r2SCAN+rVV10 gives C10H24N2O4 [C2/m] a mean Bader atomic volume of carbon of 8.1 Å^3, a mean Bader atomic volume of hydrogen of 5.8 Å^3, a mean Bader atomic volume of oxygen of 16.8 Å^3 and a mean Bader atomic volume of nitrogen of 12.7 Å^3.
r2SCAN+rVV10 gives Cu2Sb (dicopper antimonide) [C2/m] a mean Bader atomic volume of copper of 13.0 Å^3 and a mean Bader atomic volume of antimony of 24.3 Å^3.
r²SCAN predicts that Ba2SrPd9 [R-3m] has a mean Bader atomic volume of barium of 22.9 Å^3, a mean Bader atomic volume of strontium of 18.2 Å^3 and a mean Bader atomic volume of palladium of 19.6 Å^3.
r2SCAN+rVV10 gives HfZrBiSb [P-3m1] a mean Bader atomic volume of hafnium of 16.5 Å^3, a mean Bader atomic volume of zirconium of 16.6 Å^3, a mean Bader atomic volume of bismuth of 34.9 Å^3 and a mean Bader atomic volume of antimony of 32.5 Å^3.
r2SCAN+rVV10 predicts that LaAg2Sb2 [Cmcm] has a mean Bader atomic volume of lanthanum of 22.8 Å^3, a mean Bader atomic volume of silver of 19.1 Å^3 and a mean Bader atomic volume of antimony of 30.9 Å^3.
r2SCAN+rVV10 predicts that Cs2NaAlSb2 [Ibam] has a mean Bader atomic volume of cesium of 42.2 Å^3, a mean Bader atomic volume of sodium of 10.6 Å^3, a mean Bader atomic volume of aluminum of 11.5 Å^3 and a mean Bader atomic volume of antimony of 55.7 Å^3.
r2SCAN+rVV10 predicts that GdThAs2 [R-3m] has a mean Bader atomic volume of gadolinium of 18.2 Å^3, a mean Bader atomic volume of thorium of 23.2 Å^3 and a mean Bader atomic volume of arsenic of 31.3 Å^3.
r²SCAN gives Pd4CuAl5 [P4/mmm] a mean Bader atomic volume of palladium of 21.9 Å^3, a mean Bader atomic volume of copper of 17.4 Å^3 and a mean Bader atomic volume of aluminum of 7.0 Å^3.
r2SCAN+rVV10 gives YTe5 [Cmcm] a mean Bader atomic volume of yttrium of 15.7 Å^3 and a mean Bader atomic volume of tellurium of 39.5 Å^3.
r2SCAN+rVV10 predicts that Cs2B12Cl12 (cesium dodecachlorododecaborate) [Fm-3] has a mean Bader atomic volume of cesium of 39.9 Å^3, a mean Bader atomic volume of boron of 5.7 Å^3 and a mean Bader atomic volume of chlorine of 32.0 Å^3.
r2SCAN+rVV10 predicts that Cs2LiLuAs2 [Ibam] has a mean Bader atomic volume of cesium of 39.2 Å^3, a mean Bader atomic volume of lithium of 4.3 Å^3, a mean Bader atomic volume of lutetium of 17.3 Å^3 and a mean Bader atomic volume of arsenic of 46.2 Å^3.
r2SCAN+U gives SrMn3(AsO4)3 [Imma] a mean Bader atomic volume of strontium of 18.0 Å^3, a mean Bader atomic volume of manganese of 9.4 Å^3, a mean Bader atomic volume of arsenic of 7.7 Å^3 and a mean Bader atomic volume of oxygen of 15.2 Å^3.
r²SCAN gives EuPb3 [Pm-3m] a mean Bader atomic volume of europium of 21.8 Å^3 and a mean Bader atomic volume of lead of 32.7 Å^3.
r²SCAN gives NiIr3Si2 [Pmc21] a mean Bader atomic volume of nickel of 10.5 Å^3, a mean Bader atomic volume of iridium of 17.2 Å^3 and a mean Bader atomic volume of silicon of 7.7 Å^3.
r²SCAN gives La2Mg2Rh4B [I4/mmm] a mean Bader atomic volume of lanthanum of 20.0 Å^3, a mean Bader atomic volume of magnesium of 6.4 Å^3, a mean Bader atomic volume of rhodium of 24.5 Å^3 and a mean Bader atomic volume of boron of 11.2 Å^3.
r²SCAN predicts that HfNi4Cu [F-43m] has a mean Bader atomic volume of hafnium of 12.6 Å^3, a mean Bader atomic volume of nickel of 12.0 Å^3 and a mean Bader atomic volume of copper of 12.8 Å^3.
r²SCAN predicts that NiRuCuSi [F-43m] has a mean Bader atomic volume of nickel of 10.8 Å^3, a mean Bader atomic volume of ruthenium of 15.4 Å^3, a mean Bader atomic volume of copper of 9.7 Å^3 and a mean Bader atomic volume of silicon of 10.7 Å^3.
r²SCAN predicts that La2Ga3Si [P-6m2] has a mean Bader atomic volume of lanthanum of 23.8 Å^3, a mean Bader atomic volume of gallium of 22.4 Å^3 and a mean Bader atomic volume of silicon of 24.3 Å^3.
r2SCAN+rVV10 predicts that LaGaTe2 [R-3m] has a mean Bader atomic volume of lanthanum of 23.8 Å^3, a mean Bader atomic volume of gallium of 23.9 Å^3 and a mean Bader atomic volume of tellurium of 43.9 Å^3.
r²SCAN gives SrRhF6 [R-3] a mean Bader atomic volume of strontium of 17.8 Å^3 and a mean Bader atomic volume of fluorine of 15.8 Å^3.
r²SCAN predicts that Ag5Au4Al2 [P2/m] has a mean Bader atomic volume of silver of 17.7 Å^3, a mean Bader atomic volume of gold of 22.2 Å^3 and a mean Bader atomic volume of aluminum of 6.5 Å^3.
r²SCAN gives Li6Bi2O7 [P21/c] a mean Bader atomic volume of lithium of 3.3 Å^3, a mean Bader atomic volume of bismuth of 14.9 Å^3 and a mean Bader atomic volume of oxygen of 17.4 Å^3.
r2SCAN+rVV10 gives C16H24Cl4N2Pd [C2] a mean Bader atomic volume of nitrogen of 12.2 Å^3, a mean Bader atomic volume of hydrogen of 5.9 Å^3, a mean Bader atomic volume of palladium of 21.8 Å^3, a mean Bader atomic volume of carbon of 10.8 Å^3 and a mean Bader atomic volume of chlorine of 29.9 Å^3.
r²SCAN predicts that Mg3NiRh2In3 [P-62m] has a mean Bader atomic volume of magnesium of 6.0 Å^3, a mean Bader atomic volume of nickel of 17.4 Å^3, a mean Bader atomic volume of rhodium of 27.2 Å^3 and a mean Bader atomic volume of indium of 22.2 Å^3.